{"formula": "Cu3MgMn4O12", "sg": "Im-3", "xc": "r2SCAN+U", "asymmetry parameter of the electric field gradient at Mn": 0.00, "Mn quadrupolar coupling constant CQ (absolute value) [MHz]": 11.7, "position of the highest-frequency peak in the manganese NQR spectrum [MHz]": 3.50, "EFG tensor eigenvalue Vzz for O [×10²¹ V/m²]": -8.75, "asymmetry parameter of the electric field gradient at O": 0.76, "O quadrupolar coupling constant CQ (absolute value) [MHz]": 5.42}
{"formula": "AuBO₃", "sg": "P2₁/c", "xc": "r2SCAN+rVV10", "asymmetry parameter of the electric field gradient at B": 0.50}
{"formula": "YRuIr2B", "sg": "P4/mmm", "xc": "DFT-r2SCAN", "asymmetry parameter of the electric field gradient at B": 0.00}
{"formula": "Pt₄Cu₃YO₁₂", "sg": "Im-3", "xc": "r2SCAN+U", "asymmetry parameter of the electric field gradient at O": 0.97, "O quadrupolar coupling constant CQ (absolute value) [MHz]": 7.99, "position of the highest-frequency peak in the oxygen NQR spectrum [MHz]": 2.12}
{"formula": "Al₂Cu₂PtPdZr₂", "sg": "P-4m2", "xc": "DFT-r2SCAN", "asymmetry parameter of the electric field gradient at Al": 0.75, "Al quadrupolar coupling constant CQ (absolute value) [MHz]": 0.391, "position of the highest-frequency peak in the aluminum NQR spectrum [MHz]": 0.108}
{"formula": "IrLa₂Sr", "sg": "R3m", "xc": "DFT-r2SCAN", "asymmetry parameter of the electric field gradient at Sr": 0.00}
{"formula": "MnMg₂Lu₃S₈", "sg": "R-3m", "xc": "DFT-r2SCAN", "asymmetry parameter of the electric field gradient at Mn": 0.00, "Mn quadrupolar coupling constant CQ (absolute value) [MHz]": 4.54, "position of the highest-frequency peak in the manganese NQR spectrum [MHz]": 1.36}
{"formula": "PtRhNi₂", "sg": "I4/mmm", "xc": "DFT-r2SCAN", "asymmetry parameter of the electric field gradient at Rh": 0.00}
{"formula": "GaTa4Te4Se4", "sg": "F-43m", "xc": "r2SCAN+rVV10", "asymmetry parameter of the electric field gradient at Te": 0.00, "EFG tensor eigenvalue Vzz for Se [×10²¹ V/m²]": 0.10, "asymmetry parameter of the electric field gradient at Se": 0.00}
{"formula": "ThB₃H₁₂", "sg": "Fm-3c", "xc": "DFT-r2SCAN", "asymmetry parameter of the electric field gradient at H": 0.23, "H quadrupolar coupling constant CQ (absolute value) [MHz]": 0.115, "position of the highest-frequency peak in the hydrogen NQR spectrum [MHz]": 0.093}
{"formula": "In₅Pt₃Mg", "sg": "C2/c", "xc": "DFT-r2SCAN", "asymmetry parameter of the electric field gradient at Mg": 0.98, "Mg quadrupolar coupling constant CQ (absolute value) [MHz]": 0.662, "position of the highest-frequency peak in the magnesium NQR spectrum [MHz]": 0.176}
{"formula": "Ni₂AgS₄", "sg": "Fd-3m", "xc": "DFT-r2SCAN", "asymmetry parameter of the electric field gradient at S": 0.00, "S quadrupolar coupling constant CQ (absolute value) [MHz]": 0.613, "position of the highest-frequency peak in the sulfur NQR spectrum [MHz]": 0.306}
{"formula": "Al₃Ir₂NiZrHf₂", "sg": "Amm2", "xc": "DFT-r2SCAN", "asymmetry parameter of the electric field gradient at Hf": 0.10, "EFG tensor eigenvalue Vzz for Zr [×10²¹ V/m²]": 6.80, "asymmetry parameter of the electric field gradient at Zr": 0.26}
{"formula": "Pt2RhIn", "sg": "I4/mmm", "xc": "DFT-r2SCAN", "asymmetry parameter of the electric field gradient at Rh": 0.00}
{"formula": "Li2NiP2", "sg": "P4/mbm", "xc": "DFT-r2SCAN", "asymmetry parameter of the electric field gradient at P": 0.57}
{"formula": "AgHf2S4", "sg": "Fd-3m", "xc": "DFT-r2SCAN", "asymmetry parameter of the electric field gradient at S": 0.00, "S quadrupolar coupling constant CQ (absolute value) [MHz]": 2.85, "position of the highest-frequency peak in the sulfur NQR spectrum [MHz]": 1.42}
{"formula": "MoPd5Au4", "sg": "P4/mmm", "xc": "DFT-r2SCAN", "asymmetry parameter of the electric field gradient at Mo": 0.00, "position of the highest-frequency peak in the molybdenum NQR spectrum [MHz]": 0.316}
{"formula": "Nb2CrRh", "sg": "P4/mmm", "xc": "DFT-r2SCAN", "asymmetry parameter of the electric field gradient at Rh": 0.00}
{"formula": "Ga₂ZnSr₈", "sg": "C2/m", "xc": "DFT-r2SCAN", "asymmetry parameter of the electric field gradient at Zn": 0.91, "EFG tensor eigenvalue Vzz for Ga [×10²¹ V/m²]": -4.48, "asymmetry parameter of the electric field gradient at Ga": 0.74, "Ga quadrupolar coupling constant CQ (absolute value) [MHz]": 18.5, "position of the highest-frequency peak in the gallium NQR spectrum [MHz]": 10.1}
{"formula": "AgPtLa", "sg": "Cmcm", "xc": "DFT-r2SCAN", "asymmetry parameter of the electric field gradient at La": 0.23, "EFG tensor eigenvalue Vzz for Ag [×10²¹ V/m²]": -3.75, "asymmetry parameter of the electric field gradient at Ag": 0.06}
{"formula": "Pt₂CoHf", "sg": "I4/mmm", "xc": "DFT-r2SCAN", "asymmetry parameter of the electric field gradient at Hf": 0.00, "EFG tensor eigenvalue Vzz for Co [×10²¹ V/m²]": -3.76, "asymmetry parameter of the electric field gradient at Co": 0.00}
{"formula": "Ru₅Sc₂B₂As", "sg": "P4/mbm", "xc": "DFT-r2SCAN", "asymmetry parameter of the electric field gradient at As": 0.00, "As quadrupolar coupling constant CQ (absolute value) [MHz]": 77.4, "position of the highest-frequency peak in the arsenic NQR spectrum [MHz]": 38.7}
{"formula": "ordered GeTe₀.₅Se₀.₂₅S₀.₂₅", "sg": "Fmm2", "xc": "r2SCAN+rVV10", "asymmetry parameter of the electric field gradient at Te": 0.93, "EFG tensor eigenvalue Vzz for Se [×10²¹ V/m²]": -5.36, "asymmetry parameter of the electric field gradient at Se": 0.13, "EFG tensor eigenvalue Vzz for S [×10²¹ V/m²]": 4.85, "asymmetry parameter of the electric field gradient at S": 0.30}